{"compound": "NaSbTe2", "space_group": "R-3m", "method": "r2SCAN+rVV10", "cell volume (hexagonal axes, Z = 3) [Å³]": 372.0}